According to r2SCAN, AlAs2AuK2 (space group No. 84) (temperature: 300, doping: 20) has a Fermi surface complexity factor at 300 K for an electron concentration of 10²⁰ cm⁻³ of 4.0, an n-type power factor anisotropy at 300 K (best-axis peak over worst-axis value at the same doping) of 1.1, a complexity factor (p-type, 10²⁰ carriers/cm³, 300 K) of 1.2 and a best-to-worst-axis S²σ ratio at 300 K, at the hole concentration that maximizes the best-axis S²σ of 4.3.
At the PBEsol level, BiCaTbTe (space group No. 123) (temperature: 300, doping: 20) (remark: 4f levels left out) shows a Fermi surface complexity factor at 300 K for an electron concentration of 10²⁰ cm⁻³ of 2.0, a complexity factor (p-type, 10²⁰ carriers/cm³, 300 K) of 1.5 and a dual-sign Seebeck coefficient at 300 K of 0 μV K⁻¹.